At the HSE06 level, MnRbSb (space group P4/nmm, #129) shows a total magnetic moment per formula unit of 0.00 Bohr magnetons.
At the r2SCAN+D4 level, RhBi2 (space group P-1) shows a total magnetic moment per formula unit of 0.00 Bohr magnetons.
At the r²SCAN level, Rh2Ni (space group P4/nmm, #129) shows a total magnetic moment per formula unit of 1.37 Bohr magnetons.
According to r²SCAN, Li2SiO3 (space group Cmc21, #36) has a total magnetic moment per formula unit of 0.00 Bohr magnetons.
At the r2SCAN+rVV10 level, AgCsTe2 (space group P4/nmm, #129) shows a total magnetic moment per formula unit of 0.00 Bohr magnetons.
According to r2SCAN+rVV10, cubic WNa2O4 has a total magnetic moment per formula unit of 0.00 Bohr magnetons.
According to HSEsol, Nb8Ba8K8TeS31 (space group P1, #1) has a total magnetic moment per formula unit of 0.00 Bohr magnetons.
At the r²SCAN level, AlNi12Ge3 (space group P4/mmm, #123) shows a total magnetic moment per formula unit of 1.61 Bohr magnetons.
At the r²SCAN level, SnNb12Ge3 (space group Fm-3, #202) shows a total magnetic moment per formula unit of 0.00 Bohr magnetons.
At the r2SCAN+rVV10 level, ScBi2O4Cl (space group P4/mmm, #123) shows a total magnetic moment per formula unit of 0.00 Bohr magnetons.
At the GGA-PBEsol level, alpha-PdBi2 (space group C2/m) shows a total magnetic moment per formula unit of 0.00 Bohr magnetons.
At the r²SCAN level, TiBaGe3O9 (space group P-6c2, #188) shows a total magnetic moment per formula unit of 0.00 Bohr magnetons.